compound & space group & system & functional & remark & result \\
\hline
SrGa$_4$S$_7$ & Pmn2$_1$, no. 31 & 600 K & r2SCAN & - & phononic part of the thermal conductivity 0.62 W/(m·K); isotopically pure lattice thermal conductivity 0.62 W/(m·K); lattice thermal conductivity κ$_L$ for 100 nm grains 0.57 W/(m·K); lattice component of thermal diffusivity 0.36 mm²/s; C$_V$ per unit volume 1.73 MJ/(m³ K); C$_v$-weighted anharmonic phonon linewidth as % of frequency 6.5 \\
GdAlO$_3$ (gadolinium aluminate) & R$\bar{3}$c, no. 167 & 300 K & r2SCAN & - & phononic part of the thermal conductivity 6.4 W/(m·K); isotopically pure lattice thermal conductivity 6.4 W/(m·K); lattice thermal conductivity κ$_L$ for 100 nm grains 4.9 W/(m·K); lattice component of thermal diffusivity 2.2 mm²/s; C$_V$ per unit volume 2.96 MJ/(m³ K); C$_v$-weighted anharmonic phonon linewidth as % of frequency 3.0 \\
GeTe$_2$F$_{12}$ & Pnnm, no. 58 & 300 K & r2SCAN+rVV10 & - & κ$_L$,a 0.48 W/(m·K); κ$_{ph}$ ∥ b 0.80 W/(m·K); lattice part of the thermal conductivity along c 0.85 W/(m·K) \\
Ba$_2$CaCuGa$_2$F$_{14}$ & C2/c, no. 15 & 300 K & r2SCAN & - & phononic part of the thermal conductivity 1.2 W/(m·K); isotopically pure lattice thermal conductivity 1.2 W/(m·K); lattice thermal conductivity κ$_L$ for 100 nm grains 1.1 W/(m·K); lattice component of thermal diffusivity 0.47 mm²/s; C$_V$ per unit volume 2.64 MJ/(m³ K); C$_v$-weighted anharmonic phonon linewidth as % of frequency 4.2 \\
NbFeRuAl & F$\bar{4}$3m, no. 216 & 600 K & r2SCAN & - & phononic part of the thermal conductivity 18 W/(m·K); isotopically pure lattice thermal conductivity 19 W/(m·K); lattice thermal conductivity κ$_L$ for 100 nm grains 13 W/(m·K); lattice component of thermal diffusivity 6.3 mm²/s; C$_V$ per unit volume 2.93 MJ/(m³ K); C$_v$-weighted anharmonic phonon linewidth as % of frequency 0.54 \\
LiCoPO$_4$ (lithium cobalt phosphate) & C2/c, no. 15 & 600 K & r2SCAN+U & - & phononic part of the thermal conductivity 3.8 W/(m·K); isotopically pure lattice thermal conductivity 3.8 W/(m·K); lattice thermal conductivity κ$_L$ for 100 nm grains 3.3 W/(m·K); lattice component of thermal diffusivity 1.0 mm²/s; C$_V$ per unit volume 3.71 MJ/(m³ K); C$_v$-weighted anharmonic phonon linewidth as % of frequency 7.6 \\
MgCdSe2 & I-42d & at 300 K & r2SCAN+rVV10 & - & κ$_L$,a 5.2 W/(m·K); κ$_{ph}$ ∥ b 5.2 W/(m·K); lattice part of the thermal conductivity along c 5.2 W/(m·K) \\
TaRhGe & F$\bar{4}$3m, no. 216 & 600 K & r2SCAN & - & phononic part of the thermal conductivity 14 W/(m·K); isotopically pure lattice thermal conductivity 14 W/(m·K); lattice thermal conductivity κ$_L$ for 100 nm grains 8.7 W/(m·K); lattice component of thermal diffusivity 5.9 mm²/s; C$_V$ per unit volume 2.34 MJ/(m³ K); C$_v$-weighted anharmonic phonon linewidth as % of frequency 0.78 \\
alpha-dicobalt silicide & - & 600 K & r2SCAN & metallic, and in good metals electrons carry most of the heat; the lattice part leaves out scattering by electrons, so may be too high & κ$_L$,a 3.5 W/(m·K); κ$_{ph}$ ∥ b 5.2 W/(m·K); lattice part of the thermal conductivity along c 4.7 W/(m·K) \\
Zn$_3$BeTe$_4$ & I$\bar{4}$2m, no. 121 & 300 K & r2SCAN+rVV10 & - & κ$_L$,a 16 W/(m·K); κ$_{ph}$ ∥ b 16 W/(m·K); lattice part of the thermal conductivity along c 15 W/(m·K) \\
KHSeO$_3$ (potassium hydrogen selenite) & P$\bar{1}$, no. 2 & 300 K & r2SCAN & - & phononic part of the thermal conductivity 1.1 W/(m·K); isotopically pure lattice thermal conductivity 1.1 W/(m·K); lattice component of thermal diffusivity 0.56 mm²/s; C$_V$ per unit volume 2.05 MJ/(m³ K) \\
AgTeO$_4$ & P2$_1$/c, no. 14 & 600 K & r2SCAN & - & phononic part of the thermal conductivity 6.3 W/(m·K); isotopically pure lattice thermal conductivity 6.4 W/(m·K); lattice thermal conductivity κ$_L$ for 100 nm grains 4.7 W/(m·K); lattice component of thermal diffusivity 2.0 mm²/s; C$_V$ per unit volume 3.23 MJ/(m³ K); C$_v$-weighted anharmonic phonon linewidth as % of frequency 2.5 \\
double perovskite Ba$_2$NiMoO$_6$ & - & 300 K & r2SCAN+U & - & phononic part of the thermal conductivity 6.6 W/(m·K); isotopically pure lattice thermal conductivity 6.7 W/(m·K); lattice thermal conductivity κ$_L$ for 100 nm grains 4.5 W/(m·K); lattice component of thermal diffusivity 2.6 mm²/s; C$_V$ per unit volume 2.55 MJ/(m³ K); C$_v$-weighted anharmonic phonon linewidth as % of frequency 1.5 \\
RbPbIO6 & P6322 & at 300 K & r2SCAN & - & phononic part of the thermal conductivity 2.6 W/(m·K); isotopically pure lattice thermal conductivity 2.6 W/(m·K); lattice thermal conductivity κ$_L$ for 100 nm grains 1.9 W/(m·K); lattice component of thermal diffusivity 1.5 mm²/s; C$_V$ per unit volume 1.78 MJ/(m³ K); C$_v$-weighted anharmonic phonon linewidth as % of frequency 2.0 \\
BaSr$_4$Fe$_5$O$_{15}$ & P4/mmm, no. 123 & 300 K & r2SCAN+U & metallic, and in good metals electrons carry most of the heat; the lattice part leaves out scattering by electrons, so may be too high & κ$_L$,a 5.9 W/(m·K); κ$_{ph}$ ∥ b 5.9 W/(m·K); lattice part of the thermal conductivity along c 3.8 W/(m·K) \\
AlCmO$_3$ & R$\bar{3}$c, no. 167 & 300 K & r2SCAN & - & κ$_L$,a 6.0 W/(m·K); κ$_{ph}$ ∥ b 6.0 W/(m·K); lattice part of the thermal conductivity along c 8.7 W/(m·K) \\
SrP2O6 & P21/c & at 600 K & r2SCAN & - & κ$_L$,a 1.7 W/(m·K); κ$_{ph}$ ∥ b 0.89 W/(m·K); lattice part of the thermal conductivity along c 0.94 W/(m·K) \\
Pr3UO6Cl3 & P63/m & at 600 K & r2SCAN & - & κ$_L$,a 0.82 W/(m·K); κ$_{ph}$ ∥ b 0.82 W/(m·K); lattice part of the thermal conductivity along c 1.7 W/(m·K) \\
Sr2CaIrO6 & P21/c & at 600 K & r2SCAN & - & phononic part of the thermal conductivity 1.6 W/(m·K); isotopically pure lattice thermal conductivity 1.6 W/(m·K); lattice thermal conductivity κ$_L$ for 100 nm grains 1.4 W/(m·K); lattice component of thermal diffusivity 0.58 mm²/s; C$_V$ per unit volume 2.83 MJ/(m³ K); C$_v$-weighted anharmonic phonon linewidth as % of frequency 6.2 \\
Be$_3$P$_2$ (beryllium phosphide) & P4$_2$/nmc, no. 137 & 600 K & r2SCAN & - & κ$_L$,a 8.5 W/(m·K); κ$_{ph}$ ∥ b 8.5 W/(m·K); lattice part of the thermal conductivity along c 6.5 W/(m·K) \\
CaPtIrO$_6$ & P$\bar{3}$1c, no. 163 & 300 K & r2SCAN & - & κ$_L$,a 17 W/(m·K); κ$_{ph}$ ∥ b 17 W/(m·K); lattice part of the thermal conductivity along c 4.4 W/(m·K) \\
cubic K$_2$Sn$_2$O$_3$ & - & 300 K & r2SCAN & - & phononic part of the thermal conductivity 1.2 W/(m·K); isotopically pure lattice thermal conductivity 1.2 W/(m·K); lattice thermal conductivity κ$_L$ for 100 nm grains 0.96 W/(m·K); lattice component of thermal diffusivity 0.70 mm²/s; C$_V$ per unit volume 1.76 MJ/(m³ K); C$_v$-weighted anharmonic phonon linewidth as % of frequency 5.1 \\
FeAsP & Pmn2$_1$, no. 31 & 600 K & r2SCAN & - & phononic part of the thermal conductivity 19 W/(m·K); isotopically pure lattice thermal conductivity 19 W/(m·K); lattice thermal conductivity κ$_L$ for 100 nm grains 14 W/(m·K); lattice component of thermal diffusivity 6.6 mm²/s; C$_V$ per unit volume 2.89 MJ/(m³ K); C$_v$-weighted anharmonic phonon linewidth as % of frequency 0.60 \\
BaCaAs$_2$ & P$\bar{6}$m2, no. 187 & 300 K & r2SCAN+rVV10 & - & phononic part of the thermal conductivity 4.4 W/(m·K); isotopically pure lattice thermal conductivity 4.4 W/(m·K); lattice thermal conductivity κ$_L$ for 100 nm grains 3.0 W/(m·K); lattice component of thermal diffusivity 3.5 mm²/s; C$_V$ per unit volume 1.28 MJ/(m³ K); C$_v$-weighted anharmonic phonon linewidth as % of frequency 2.0 \\